First-principles data

* zircon-type NbBO₄ (110)/hexagonal BeO (101̄0) stack: r²SCAN+rVV10 work of separation 0.60 J m⁻², d_min (film–substrate) 1.86 Å, interfacial dipole -1.54 eV
* cubic MgTe₂ (100)/tetragonal CaO₂ (001) stack: r²SCAN+rVV10 work of separation 0.70 J m⁻², d_min (film–substrate) 1.89 Å, interfacial dipole 0.31 eV
* Cu (001)/anti-CdI2-structured Ta₂C (011̄1) stack: r²SCAN+rVV10 work of separation 3.41 J m⁻², effective work of adhesion min(W_sep, 2γ_metal) 3.41 J m⁻², contact angle θ 46 deg, interface distance d_int 1.99 Å
* defect chalcopyrite ZnIn₂Se₄ (100)/orthorhombic BaTiO₃ (100) stack: r²SCAN+rVV10 work of separation 0.31 J m⁻², d_min (film–substrate) 2.81 Å, interfacial dipole -0.52 eV
* AlB2-type YSi₂ (112̄0)/hexagonal AlB₂ (0001) stack, fit 2: r²SCAN+rVV10 work of separation 1.98 J m⁻², d_min (film–substrate) 2.11 Å, ΔΦ (film relative to the substrate) -2.24 eV
* P-62m TaN(10-10) on P-6m2 WC(11-20), fit 2: r²SCAN+rVV10 work of separation 8.42 J m⁻², d_min (film–substrate) 2.11 Å, ΔΦ (film relative to the substrate) -0.0671 eV
* tetragonal HfO₂ (001)/orthorhombic AlInN₂ (100) [wurtzite (11-20)] stack: r²SCAN+rVV10 work of separation 2.48 J m⁻², d_min (film–substrate) 1.77 Å, interfacial dipole 0.318 eV
* Tl (0001)/Si-terminated FeSi-structured CoSi (111) stack: r²SCAN+rVV10 work of separation 1.72 J m⁻², effective work of adhesion min(W_sep, 2γ_metal) 0.94 J m⁻², contact angle θ 0 deg, interface distance d_int 1.79 Å
* Re(0001) on Ga2O3(01−12) (corundum structure): r²SCAN+rVV10 (remark: this method failed a lab check: a work of adhesion's change between two substrates) work of separation 1.96 J m⁻², effective work of adhesion min(W_sep, 2γ_metal) 1.96 J m⁻², contact angle θ 113 deg
* γ′-Cu₃Al (001)/hexagonal AgCoO₂ (0001) stack: r²SCAN+rVV10 (remark: this method failed a lab check: work of separation) work of separation 2.45 J m⁻²
* P4/nmm SrHBr(001) on Fm-3m SrS(100): r²SCAN+rVV10 work of separation 0.523 J m⁻², d_min (film–substrate) 3.06 Å, interfacial dipole 0.740 eV
* rhombohedral AlF₃ (0001)/rhombohedral Al₂O₃ (0001) stack, fit 2: r²SCAN+rVV10 work of separation 1.03 J m⁻², d_min (film–substrate) 1.77 Å, interfacial dipole 1.05 eV